First-principles data

GW (G0W0@r2SCAN) run on ordered Mg₀.₁₂₅Cd₀.₈₇₅O (#156) finished: quasiparticle weight at the valence band maximum = 0.69, Z(CBM) = 0.77
r2SCAN with HSE06 band edges run on Be₂GeSiAs₄ (#82), beryllium vacancy, Wyckoff 2a (0, 0, 0), at the chemical potential limit that most favors the defect (remark: further charges may be stable) finished: formation energy (EF = Eg/2) = 1.74 eV
r2SCAN with HSE06 band edges run on diamond cubic Si, lithium interstitial finished: (+/0) CTL above the VBM = 1.12 eV, (+/0) CTL below the CBM = 0.03 eV [experiment: Si (Fd-3m): defect level below the conduction band 31 meV, or 0.031 eV (for Li, donor, interstitial), defect level below the conduction band 0.029 eV (for Li, donor, interstitial, implanted, annealed 410 C)]
r2SCAN meta-GGA run on Ta₃Ag (#65) finished: density of states at the Fermi level = 0.75 per eV per atom
r2SCAN meta-GGA run on Mg₃Pd₂Ga₄ (#12) finished: unscreened free-electron (Drude) plasma energy = 5.85 eV, lowest of the three principal unscreened plasma energies = 5.29 eV, lowest bulk plasmon energy = 13.97 eV, quasi-static Q_LSPR (−ε1/ε2) at 633 nm = 0.34, αs (opaque sample) = 30 %, visible light transmission (VLT) through a 10 nm film = 17 %
r2SCAN + spin-orbit coupling run on MoTe₄Br (#2) (remark: The undoped crystal's own electrons and holes change the coefficient by 10 μV/K or more up to 10¹⁹ per cm³ at 900 K, and the second set's often at heavier doping and lower temperature too. Those values, of which some even have their sign reversed, hang on the gap, and on giving electrons and holes the same relaxation time. r2SCAN usually makes a gap too narrow. HSE06 gives these bands a gap of 1.29 eV) finished: intrinsic conductivity normalised by the scattering time τ along the axis of highest σ at 600 K = 0.0025 ×10¹⁸ per Ω m s, intrinsic conductivity normalised by the scattering time τ along the axis of highest σ at 900 K = 0.083 ×10¹⁸ per Ω m s, undoped σ/τ along the second-best conducting axis at 600 K = 0.00097 ×10¹⁸ per Ω m s, undoped σ/τ along the second-best conducting axis at 900 K = 0.032 ×10¹⁸ per Ω m s, relaxation-time-normalized conductivity at 600 K (undoped, third-highest principal value) = 0.00073 ×10¹⁸ per Ω m s, relaxation-time-normalized conductivity at 900 K (undoped, third-highest principal value) = 0.027 ×10¹⁸ per Ω m s
r2SCAN meta-GGA run on ThNbN₃ (#63) finished: 6d-projected electron count per Th site in the occupied bands = 1.5, occupied Th 6d band center relative to the valence band maximum = -3.71 eV, 5f-projected electron count per Th site in the occupied bands = 0.6, occupied Th 5f band center relative to the valence band maximum = -2.41 eV, 4d-projected electron count per Nb site in the occupied bands = 2.9, occupied Nb 4d band center relative to the valence band maximum = -3.77 eV
r2SCAN meta-GGA run on Zn₃SeS₂ (#9), (101) surface, Zn₃SeS₂-terminated, with Zn₃SeS₂ beneath, from the bulk band edges finished: VBM depth below vacuum = 6.2 eV
optB88-vdW run on Au₂SiSb (#166), at the lattice parameters of Au₂GeSb finished: calculated Eg = 0.0 eV
r2SCAN meta-GGA run on Zn₃MnSe₄ (#121), for T = 300 K finished: frequency ω at which the normalized cumulative κL of 100 nm grains reaches 50% = 59 cm-1, frequency ω at which the normalized cumulative κL of 100 nm grains reaches 90% = 124 cm-1
r2SCAN meta-GGA run on Cs(NH₃)NH₂ (#62) finished: Cs-site Vzz = -5.91 ×10²¹ V/m², asymmetry parameter of the electric field gradient at Cs = 0.01, magnitude of the Cs quadrupole coupling constant = 0.490 MHz, highest-frequency Cs NQR line = 0.105 MHz
r2SCAN+rVV10 run on CsRb₃Ag₂As₂ (#6) finished: bulk/shear modulus ratio = 2.36, longitudinal acoustic velocity = 2.68 km s⁻¹, shear sound velocity = 1.40 km s⁻¹, mean sound velocity vm = 1.56 km s⁻¹, Debye temp. = 145 K, κ_min = 0.30 W/(m·K)
r2SCAN+U run on NiRuF₆ (#148) finished: mean on-site interatomic force constant (IFC) for Ni = 218 N/m, mean on-site interatomic force constant (IFC) for Ru = 691 N/m, mean on-site interatomic force constant (IFC) for F = 148 N/m
r2SCAN meta-GGA run on Hf₄GaC₂P (#187) (remark: metallic, and in good metals electrons carry most of the heat) finished: bulk/shear modulus ratio = 1.42, longitudinal acoustic velocity = 5.38 km s⁻¹, shear sound velocity = 3.25 km s⁻¹, mean sound velocity vm = 3.59 km s⁻¹, Debye temp. = 427 K, κ_min = 1.1 W/(m·K)
r2SCAN meta-GGA run on Zr₂Ir₃Al₂ (#166) (remark: without LO-TO splitting) finished: highest optical phonon frequency at Γ = 349 cm-1
r2SCAN meta-GGA run on LiPt7 (Fm-3m) finished: imaginary dielectric function ε2 (interband only) at 0.5 eV = 135, imaginary dielectric function ε2 (interband only) at 0.75 eV = 70, imaginary dielectric function ε2 (interband only) at 1 eV = 48, imaginary dielectric function ε2 (interband only) at 1.25 eV = 34, imaginary dielectric function ε2 (interband only) at 1.5 eV = 25, imaginary dielectric function ε2 (interband only) at 2 eV = 18